DFT results

- famatinite-type In<sub>3</sub>GaAs<sub>4</sub>: HSE06 volume of the unit cell 431.1 Å³, number of formula units Z 2
- In<sub>4</sub>SbAlN<sub>6</sub> [P3m1, no. 156]: PET-MAD-S 1.6 (machine-learned potential) volume of the conventional unit cell (Z = 1) 181.4 Å³, volume per atom 15.11 Å³
- Ca<sub>5</sub>(BO<sub>3</sub>)<sub>3</sub>F [Cm, no. 8]: optB88-vdW volume of the conventional unit cell 454.0 Å³, number of atoms in the cell 36
- LaPtSi [I4<sub>1</sub>md, no. 109]: HSE12 volume of the conventional unit cell (12 atoms) 264.7 Å³
- In<sub>2</sub>Al<sub>2</sub>Se<sub>3</sub>Te [Pm, no. 6]: MACE-MPA-0+D3(BJ) (machine-learned potential) conventional cell volume 230.0 Å³, number of atoms in the cell 8
- RbTbTe2 [R-3m]: r2SCAN volume of the conventional unit cell (hexagonal axes, 12 atoms) 452.8 Å³, volume per atom 37.73 Å³
- AgHg<sub>2</sub>InSe<sub>4</sub> [Fmm2, no. 42]: PET-MAD-S 1.6 (machine-learned potential) volume of the unit cell 923.4 Å³, number of atoms in the cell 32
- UNi<sub>2</sub>B<sub>2</sub>C [I4/mmm, no. 139]: PET-OMat-S (machine-learned potential) volume of the unit cell 128.1 Å³, number of atoms in the cell 12
- CaBi<sub>2</sub>O<sub>4</sub> [R3m, no. 160]: CHGNet 0.3.0 (machine-learned potential) unit-cell volume (hexagonal axes) 740.2 Å³, number of atoms in the cell 42
- Hf4CoBi2 [I4/mcm]: r2SCAN unit cell volume (Z = 4) 626.0 Å³
- Lu<sub>2</sub>NbVO<sub>8</sub> [C2, no. 5]: PET-MAD-S 1.6 (machine-learned potential) (remark: doubtful) unit-cell volume (24 atoms) 279.0 Å³
- LiSrAs [Pnma, no. 62]: PBE unit cell volume (12 atoms) 281.6 Å³
- PbGeSi<sub>4</sub>N<sub>8</sub> [I-4, no. 82]: PBEsol unit-cell volume 308.7 Å³, number of atoms in the cell 28, volume per atom 11.03 Å³
- Ru<sub>2</sub>CoNiSi<sub>8</sub> [Cm, no. 8]: r2SCAN cell volume V (Z = 2) 325.0 Å³
- Ga<sub>2</sub>SbBi [I-42d, no. 122]: SevenNet-l3i5 (machine-learned potential) unit cell volume 508.1 Å³, number of atoms in the cell 16
- PdPtCuZn [F-43m, no. 216]: r2SCAN unit cell volume (Z = 4) 217.6 Å³